Compound	Space group	Theory	Remark	Result
Nb2O5	Pmmn	SevenNet-l3i5 (machine-learned potential)	-	conventional cell volume 205.8 Å³; number of formula units Z 2
orthorhombic intermetallic LiBaPd	Pnma, orthorhombic	r²SCAN	-	volume of the conventional unit cell 315.0 Å³; number of atoms in the cell 12
ordered chalcopyrite ZnSnP2	-	r²SCAN	-	unit cell volume 361.6 Å³; number of atoms in the cell 16; volume per atom 22.60 Å³
orthorhombic intermetallic Ca6Pd5	Immm, orthorhombic	r2SCAN-L	-	volume of the conventional unit cell (22 atoms) 524.0 Å³
cubic yttrium palladium oxide (YPd6O8)	Fm-3m, cubic	r²SCAN	-	unit-cell volume (Z = 4) 882.0 Å³
cubic GeS2	Fd-3m, cubic	GGA-PBEsol	-	cell volume (48 atoms) 916.3 Å³; volume per atom 19.09 Å³
NaNCO	R3m	GGA-PBEsol	-	volume of the conventional unit cell (hexagonal axes, Z = 3) 170.2 Å³
cubic indium telluride (In7Te)	Fm-3m, cubic	r2SCAN+rVV10	-	cell volume V (32 atoms) 871.7 Å³; volume per atom 27.24 Å³
tetragonal intermetallic TmCoIn5	P4/mmm, tetragonal	r²SCAN	-	volume of the unit cell 151.3 Å³; number of atoms in the cell 7
AuCu3-type LaSn3	-	r2SCAN+rVV10	-	conventional cell volume 108.8 Å³; number of formula units Z 1
Y5Pb3	P63/mcm	PET-OMAD-S (machine-learned potential)	-	cell volume V 454.5 Å³; number of formula units Z 2
Mn3Co4Al	I4/mmm	r²SCAN	-	cell volume V 182.2 Å³; number of atoms in the cell 16
BaBiS2F	P4/nmm	PET-MAD-S 1.6+D3(BJ) (machine-learned potential)	-	cell volume V (10 atoms) 244.5 Å³
monoclinic Ca3LaHfTaO9	P2_1/c, monoclinic	r²SCAN	-	cell volume 802.2 Å³; number of atoms in the cell 60
orthorhombic Zn4Te3S	Pmc2_1, orthorhombic	r2SCANh	-	cell volume 417.0 Å³; number of formula units Z 2
monoclinic chromium tungsten telluride (Cr2WTe6)	P2_1/m, monoclinic	GGA-PBE	-	unit-cell volume 525.1 Å³; number of formula units Z 2
orthorhombic intermetallic TiIrAl4	Cmmm, orthorhombic	HISS+SOC	-	volume of the unit cell (Z = 2) 217.2 Å³
rhombohedral barium mercury gallium oxide (Ba2HgGa2O6)	R-3m, rhombohedral	PBE+D3	-	volume of the unit cell (hexagonal axes, Z = 3) 588.4 Å³
In3Ga3NAs5	Pm	MS2	-	unit-cell volume (12 atoms) 277.4 Å³; volume per atom 23.12 Å³
tetragonal rubidium magnesium nickel bromide (Rb2MgNiBr6)	P4/mmm, tetragonal	r2SCAN+rVV10	-	conventional cell volume 561.8 Å³; number of formula units Z 2; volume per atom 28.09 Å³
monoclinic Ag2Ga2S3Se	C2, monoclinic	PET-OMAD-S (machine-learned potential)	-	unit cell volume 347.6 Å³; number of formula units Z 2
epsilon1-Cu3Ge	Pmmn	PET-OMat-S (machine-learned potential)	-	unit-cell volume 101.9 Å³; number of atoms in the cell 8
monoclinic lithium magnesium iodide (Li2MgI4)	P2/m, monoclinic	HSE	-	unit cell volume (7 atoms) 213.7 Å³
hexagonal intermetallic Hf2IrAl3	P6_3/mmc, hexagonal	GGA-PBEsol	-	volume of the conventional unit cell 196.7 Å³; number of formula units Z 2; volume per atom 16.39 Å³
rhombohedral intermetallic BaPdInGa	R3m, rhombohedral	WC	-	cell volume (hexagonal axes, Z = 3) 315.0 Å³
orthorhombic indium gallium aluminum phosphide (InGaAl2P4)	Amm2, orthorhombic	DFT-LDA	-	volume of the unit cell 337.2 Å³; number of formula units Z 2; volume per atom 21.07 Å³
monoclinic BaMg2Si2O7	C2/c, monoclinic	r²SCAN	-	unit cell volume (96 atoms) 1264 Å³
rhombohedral intermetallic PdFe	R-3m, rhombohedral	GGA-PBEsol	-	volume of the unit cell (hexagonal axes) 79.37 Å³; number of formula units Z 3; volume per atom 13.23 Å³
ferroelectric LiTaO3	-	SevenNet-l3i5 (machine-learned potential)	-	unit cell volume (hexagonal axes, 30 atoms) 327.4 Å³
orthorhombic HfTiO2S2	Cmmm, orthorhombic	GGA-PBE	-	volume of the unit cell 187.9 Å³; number of formula units Z 2; volume per atom 15.66 Å³
tetragonal intermetallic Zr2AgAl2	P4/mbm, tetragonal	EAM (force field)	doubtful: it relaxed to a cell whose proportions differ from the given one's by over 8%	unit cell volume (Z = 2) 199.3 Å³
Cs4Hg2Te3S	Pm	PET-MAD-S 1.6 (machine-learned potential)	-	unit cell volume 459.7 Å³; number of atoms in the cell 10; volume per atom 45.97 Å³